{"compound": "InGa4AsSb4", "space_group": "Imm2", "method": "PET-MAD-S 1.6 (machine-learned potential)", "unit-cell volume [Å³]": 575.0, "number of formula units Z": 2}
{"compound": "La3AgGa3Ge2", "space_group": "#189", "method": "DFT-r2SCAN", "unit-cell volume [Å³]": 209.9, "number of formula units Z": 1, "volume per atom [Å³]": 23.32}
{"compound": "Ge3SiO8", "space_group": "#71", "method": "DFT-r2SCAN", "unit cell volume [Å³]": 214.0, "number of formula units Z": 2, "volume per atom [Å³]": 8.918}
{"compound": "Pt2Al3", "space_group": "P-3m1", "method": "DFT (LDA)", "cell volume V (5 atoms) [Å³]": 78.12}
{"compound": "Nb2CoIrPd8", "space_group": "#115", "method": "SevenNet-l3i5 (machine-learned potential)", "unit cell volume [Å³]": 192.3, "number of atoms in the cell": 12}
{"compound": "Ti6TlPbN", "space_group": "#156", "method": "DFT (LDA)", "conventional cell volume (9 atoms) [Å³]": 140.2}
{"compound": "Ba2SnZr3O9", "space_group": "#123", "method": "MACE-MPA-0 (machine-learned potential)", "unit-cell volume (15 atoms) [Å³]": 227.8}
{"compound": "ZnB2O4", "space_group": "#122", "method": "DFT-r2SCAN", "unit cell volume (84 atoms) [Å³]": 766.1}
{"compound": "ordered BaMg0.5Cd1.5Ge2", "space_group": "#21", "method": "vdW-DF3-opt1", "unit-cell volume (20 atoms) [Å³]": 486.5}
{"compound": "HfV2Ga4", "space_group": "#139", "method": "DFT-r2SCAN", "conventional cell volume [Å³]": 211.2, "number of atoms in the cell": 14}
{"compound": "BaPt3B2", "space_group": "#191", "method": "DFT-PBE", "cell volume (6 atoms) [Å³]": 91.92, "volume per atom [Å³]": 15.32}
{"compound": "LiI", "space_group": "P63mc", "method": "DFT-PBEsol", "unit-cell volume [Å³]": 127.2, "number of formula units Z": 2}
{"compound": "Co2Ni3Si10", "space_group": "#139", "method": "DFT-r2SCAN", "volume of the conventional unit cell [Å³]": 381.1, "number of formula units Z": 2}
{"compound": "Ti2IrGa8", "space_group": "P4/mmm", "method": "DFT-r2SCAN", "unit-cell volume [Å³]": 175.0, "number of atoms in the cell": 11}
{"compound": "Cu3AuP4N8", "space_group": "#81", "method": "DFT-r2SCAN", "conventional cell volume [Å³]": 160.5, "number of atoms in the cell": 16}
{"compound": "La4CdZnO6S2", "space_group": "#119", "method": "DFT-r2SCAN", "cell volume V [Å³]": 496.7, "number of formula units Z": 2, "volume per atom [Å³]": 17.74}